DFT results

PBEsol run on 1T-CrTe2 finished: cell volume V (3 atoms) = 72.90 Å³, volume per atom = 24.30 Å³